First-principles data

Ba₃ZrTi₂O₉ [Amm2]
functional: LDA+U
remark: doubtful
unit-cell volume (30 atoms): 393.0 Å³

In4AlN4As [R3m]
functional: SG4
unit-cell volume (hexagonal axes): 490.6 Å³
number of formula units Z: 3

HfZrBr₈ [P2]
functional: LDA
cell volume V: 294.4 Å³
number of formula units Z: 1

CoIr₄Zn [P4/mmm]
functional: rVV10
unit cell volume: 85.25 Å³
number of atoms in the cell: 6
volume per atom: 14.21 Å³

Ca₂Nb₂O₇ [C2/m]
functional: r²SCAN
unit-cell volume (22 atoms): 353.4 Å³

Ta₂NbPSe₁₀ [Pmm2]
functional: PBEsol
unit cell volume (14 atoms): 351.6 Å³

Ba₈Ru₃N₈ [C2/m]
functional: r²SCAN
conventional cell volume: 865.3 Å³
number of atoms in the cell: 38
volume per atom: 22.77 Å³

FrNa₃Li₁₂Ge₄O₁₆ [I4/m]
functional: r²SCAN
unit cell volume: 811.4 Å³
number of atoms in the cell: 72

MgCd₂ZnS₂O₂ [Amm2]
functional: PBE
cell volume V (16 atoms): 313.4 Å³
volume per atom: 19.59 Å³

Cs₂CoPd₂Se₄ [Fmmm]
functional: HSE06
conventional cell volume (Z = 4): 1101 Å³

SrZr₃CS₅ [P1̄]
functional: r²SCAN
unit cell volume (40 atoms): 879.2 Å³
volume per atom: 21.98 Å³

In2Al3N5 [R3m]
functional: SevenNet-0+D3(BJ) (machine-learned potential)
cell volume V (hexagonal axes, 30 atoms): 375.1 Å³

UNi₅Al₂ [I4/mmm]
functional: PBEsol
volume of the conventional unit cell: 203.0 Å³
number of atoms in the cell: 16
volume per atom: 12.69 Å³

Ta₂V₃Ru [P3̄m1]
functional: r2SCAN+rVV10
volume of the unit cell (Z = 1): 87.66 Å³

ScHf₂N₂ [Immm]
functional: r²SCAN
volume of the unit cell (Z = 2): 140.4 Å³

HgSe2 [Pa-3]
functional: PET-OMAD-S (machine-learned potential)
unit cell volume: 299.9 Å³
number of atoms in the cell: 12
volume per atom: 24.99 Å³

Pb₂LaNbO₆ [Pmm2]
functional: MACE-MPA-0 (machine-learned potential)
volume of the conventional unit cell: 182.3 Å³
number of atoms in the cell: 10

NaAsTe2 [P4/mbm]
functional: r²SCAN
volume of the unit cell: 231.3 Å³
number of formula units Z: 2
volume per atom: 28.91 Å³

BiAuW₂O₈ [C2/m]
functional: r2SCAN+rVV10
unit cell volume (48 atoms): 643.7 Å³
volume per atom: 13.41 Å³

Hf₄Nb₃ [Imm2]
functional: LDA
volume of the unit cell: 267.7 Å³
number of formula units Z: 2
volume per atom: 19.12 Å³

CaPdAl₂Ge [Fmm2]
functional: HSE06
unit cell volume: 380.4 Å³
number of atoms in the cell: 20

Cs₃RbAu₂P₂ [Pm]
functional: PET-MAD-S 1.6 (machine-learned potential)
cell volume V: 274.0 Å³
number of atoms in the cell: 8

Ca₂Ag₈BiSb [P4̄m2]
functional: HSE06
conventional cell volume (Z = 1): 259.7 Å³
volume per atom: 21.64 Å³

inverse spinel MgIn₂S₄ [Imma]
functional: r2SCAN+D4
conventional cell volume: 616.8 Å³
number of formula units Z: 4
volume per atom: 22.03 Å³